Computed values

When BaNa₂GeSSe₃ [P1, #1] is calculated with DFT (PBEsol), the hole effective mass mh* harmonically averaged over directions is 1.022 mₑ and the energy difference ΔE with respect to the Cm ordered configuration is -4.192 meV/atom.
When C₄₀H₂₄F₄N₂O₈Ru₂ [P1̄, #2] is calculated with r2SCAN+rVV10, the magnetic moment at the Ru site is 0.79 μ_B.